* Ru4 Ti5 W1 (space group P4/mmm, No. 123), at 2 GPa: PBEsol+DMFT maximum PM-phase persistent d-shell moment 0.054 μ_B, instantaneous d-shell moment (maximum over sites) 1.578 μ_B, mass enhancement factor 1.087